Calculations on a Mo vacancy defect (v_{Mo}) in rocksaline MgMoN2 with r2SCAN with HSE06 band edges (remark: further charges may be stable) yield a zero phonon line (electron capture at charge -1) of 0.88 eV, a relaxation energy (electron capture at charge -1) of 0.15 eV, a mean phonon energy (electron capture at charge -1) of 65 meV, a lower bound on the Huang Rhys factor (electron capture at charge -1) of 2.2, a classical barrier to nonradiative capture (electron capture at charge -1) of 0.92 eV and an emission peak if radiative (electron capture at charge -1) of 0.73 eV.
Calculations on CaLaCrVO6 in Pc with r2SCAN+U yield an elastic constant (C46) of 0.7 GPa.
Calculations on BaAg2CuF6 in P21/c with r2SCAN+U yield an electrons per atom (filled shells, Ag 4d) of 9.9, a band centre from the valence band top (filled shells, Ag 4d) of -1.18 eV, an electrons per atom (filled shells, Ba 5p) of 5.9, a band centre from the valence band top (filled shells, Ba 5p) of -11.06 eV, an electrons per atom (filled shells, Cu 3d) of 9.1 and a band centre from the valence band top (filled shells, Cu 3d) of -3.76 eV.
With r2SCAN+U, we obtain for Ni5CrO4(BO3)2 in Pmc21 a resistivity times mean free path along worst axis of 914 ×10⁻¹⁶ Ω m² and a spin polarisation of current of 100 %.